Formula	Symmetry	Method	Calculated least direct gap [eV]	Calculated band gap with spin-orbit coupling [eV]	Calculated least direct gap with spin-orbit coupling [eV]
Sr₅B₄TeO₁₄	P4/mnc, #128	HSE06	4.85	4.69	4.85